Computed values

Q: What does PBEsol give for ordered ZrSn0.5Ge0.5 (Pmc21)?
A: The volume of the unit cell (8 atoms) is 162.4 Å³ and the volume per atom is 20.30 Å³.

Q: What does MACE-MPA-0 (machine-learned potential) give for Sc2HfInC (P4/mmm)?
A: The volume of the unit cell is 92.73 Å³ and the number of formula units Z is 1.

Task: estimate the r2SCAN result for MoWTa4 (P4/mmm).
Answer: volume of the unit cell 103.1 Å³ and number of formula units Z 1

Q: What does r2SCAN+rVV10 give for BiPbTh (P4/nmm)?
A: The volume of the unit cell (Z = 2) is 187.6 Å³.

Q: What does PBE give for Pd2LaGe2 (I4/mmm)?
A: The volume of the unit cell is 198.2 Å³ and the number of atoms in the cell is 10.

Task: estimate the PBEsol result for VCoAl (Cmcm).
Answer: volume of the unit cell 142.6 Å³ and number of formula units Z 4

Task: estimate the r2SCAN+rVV10 result for Sc2PbO4 (Cmcm).
Answer: volume of the unit cell (28 atoms) 359.5 Å³

Q: What does PBEsol give for ordered CaAuAs0.5P0.5 (P3m1)?
A: The volume of the unit cell (6 atoms) is 126.1 Å³.

Task: estimate the PBE+D3 result for HgCdI4 (P-4m2).
Answer: volume of the unit cell 249.3 Å³, number of formula units Z 1 and volume per atom 41.55 Å³

Task: estimate the PBE+U result for TiSiO4 (F-43m).
Answer: volume of the unit cell 505.9 Å³ and number of atoms in the cell 24

Q: What does r2SCAN give for Li3Cu13 (Im-3m)?
A: The volume of the unit cell (32 atoms) is 368.0 Å³.

Task: estimate the r2SCAN+SOC result for YAu2Sn (I4/mmm).
Answer: volume of the unit cell 170.5 Å³ and number of formula units Z 2

Task: estimate the SevenNet-0 (machine-learned potential) result for hexagonal La2O2S (P-3m1).
Answer: volume of the unit cell 99.59 Å³, number of formula units Z 1 and volume per atom 19.92 Å³

Task: estimate the rVV10 result for Pt3Te2Se4 (Cm).
Answer: volume of the unit cell 418.9 Å³, number of formula units Z 2 and volume per atom 23.27 Å³

Task: estimate the r2SCAN+rVV10 result for Pt3Mo (P63/mmc).
Answer: volume of the unit cell (8 atoms) 120.8 Å³

Task: estimate the PBEsol result for fcc Rh.
Answer: volume of the unit cell (4 atoms) 54.14 Å³ and volume per atom 13.53 Å³